| Crystal | Space group | Functional | Result |
|---|---|---|---|
| Mg2PdIn2 | I41/amd | r2SCAN | interband ε2 (0.5 eV) 76; interband ε2 (0.75 eV) 49; interband ε2 (1 eV) 36; interband ε2 (1.25 eV) 26; interband ε2 (1.5 eV) 19; interband ε2 (2 eV) 14 |
| Ga₂Ir₂Sc | P4/mbm | r2SCAN | interband ε2 (0.5 eV) 61; interband ε2 (0.75 eV) 42; interband ε2 (1 eV) 26; interband ε2 (1.25 eV) 20; interband ε2 (1.5 eV) 21; interband ε2 (2 eV) 13 |
| ScNi3Al2 | P6/mmm | r2SCAN | interband ε2 (3 eV) 10; interband ε2 (5 eV) 5.6 |
| CuGa₂Ti | P4/mmm | r2SCAN | interband ε2 (0.5 eV) 23; interband ε2 (0.75 eV) 22; interband ε2 (1 eV) 22; interband ε2 (1.25 eV) 17; interband ε2 (1.5 eV) 16; interband ε2 (2 eV) 17 |
| CaNi | Cmcm | r2SCAN | interband ε2 (3 eV) 9.9; interband ε2 (5 eV) 3.0 |
| Cu₅LaPd₇ | Imm2 | r2SCAN | interband ε2 (0.5 eV) 97; interband ε2 (0.75 eV) 41; interband ε2 (1 eV) 27; interband ε2 (1.25 eV) 25; interband ε2 (1.5 eV) 26; interband ε2 (2 eV) 19 |
| CuHf₆Sn₂ | P6̄2m | r2SCAN | interband ε2 (3 eV) 11; interband ε2 (5 eV) 9.3 |
| CaPt₂Y₂ | P4/mbm | r2SCAN | interband ε2 (3 eV) 10; interband ε2 (5 eV) 7.1 |
| La2Pd4CuP3 | P-4m2 | r2SCAN | interband ε2 (3 eV) 12; interband ε2 (5 eV) 7.9 |
| CaGe₂Pt | Immm | r2SCAN | interband ε2 (0.5 eV) 33; interband ε2 (0.75 eV) 20; interband ε2 (1 eV) 27; interband ε2 (1.25 eV) 27; interband ε2 (1.5 eV) 24; interband ε2 (2 eV) 16 |
| In3Ga | Cmcm | r2SCAN | interband ε2 (3 eV) 4.4; interband ε2 (5 eV) 1.1 |
| Ag₂Ga₈Rh | C2/m | r2SCAN | interband ε2 (3 eV) 16; interband ε2 (5 eV) 5.2 |
| La₆P₅Se | C2/m | r2SCAN+rVV10 | interband ε2 (0.5 eV) 0.20; interband ε2 (0.75 eV) 0.07; interband ε2 (1 eV) 0.03; interband ε2 (1.25 eV) 0.21; interband ε2 (1.5 eV) 2.8; interband ε2 (2 eV) 6.8 |
| AsNiP₂Si | Cm | r2SCAN | interband ε2 (3 eV) 17; interband ε2 (5 eV) 14 |
| Ca₂P₂Rh₃ | C2/m | r2SCAN | interband ε2 (0.5 eV) 50; interband ε2 (0.75 eV) 47; interband ε2 (1 eV) 29; interband ε2 (1.25 eV) 22; interband ε2 (1.5 eV) 17; interband ε2 (2 eV) 13 |
| Ca₂Cu₄GaSi₃ | P4̄m2 | r2SCAN | interband ε2 (0.5 eV) 50; interband ε2 (0.75 eV) 31; interband ε2 (1 eV) 17; interband ε2 (1.25 eV) 17; interband ε2 (1.5 eV) 14; interband ε2 (2 eV) 12 |
| GaIr₂La₂ | Immm | r2SCAN | interband ε2 (0.5 eV) 55; interband ε2 (0.75 eV) 34; interband ε2 (1 eV) 32; interband ε2 (1.25 eV) 29; interband ε2 (1.5 eV) 20; interband ε2 (2 eV) 14 |
| HfS₈Y₆ | Fm3̄m | r2SCAN | interband ε2 (0.5 eV) 49; interband ε2 (0.75 eV) 24; interband ε2 (1 eV) 11; interband ε2 (1.25 eV) 4.6; interband ε2 (1.5 eV) 2.2; interband ε2 (2 eV) 2.0 |
| Ca3Pt2Zn4 | C2/m | r2SCAN | interband ε2 (3 eV) 7.5; interband ε2 (5 eV) 4.0 |
| wurtzite mercuric selenide | P6₃mc | r2SCAN+rVV10 | interband ε2 (3 eV) 7.2; interband ε2 (5 eV) 4.2 |
| La2IrZn3 | Cm | r2SCAN | interband ε2 (3 eV) 14; interband ε2 (5 eV) 7.4 |
| AlCoFeNb | F4̄3m | r2SCAN | interband ε2 (0.5 eV) 17; interband ε2 (0.75 eV) 18; interband ε2 (1 eV) 21; interband ε2 (1.25 eV) 21; interband ε2 (1.5 eV) 21; interband ε2 (2 eV) 22 |
| Mg₂Zn₁₁ | Pm3̄ | r2SCAN | interband ε2 (0.5 eV) 110; interband ε2 (0.75 eV) 88; interband ε2 (1 eV) 62; interband ε2 (1.25 eV) 52; interband ε2 (1.5 eV) 54; interband ε2 (2 eV) 53 |
| FeGaPtTi | F4̄3m | r2SCAN | interband ε2 (0.5 eV) 54; interband ε2 (0.75 eV) 35; interband ε2 (1 eV) 26; interband ε2 (1.25 eV) 22; interband ε2 (1.5 eV) 24; interband ε2 (2 eV) 17 |